1. AgVCl5 in P-1: HSE06 volume of the conventional unit cell 408.5 Å³, number of formula units Z 2
2. SrFe<sub>2</sub>O<sub>4</sub> in Imma, no. 74: HSE06 volume of the conventional unit cell (28 atoms) 355.8 Å³